formula, space group, theory, result
zinc-blende CaSe, -, PET-OMAD-S (machine-learned potential), unit-cell volume 275.0 Å³; number of atoms in the cell 8
Mg2ZrO4, No. 91, DFT (r2SCAN), cell volume V 330.4 Å³; number of formula units Z 4; volume per atom 11.80 Å³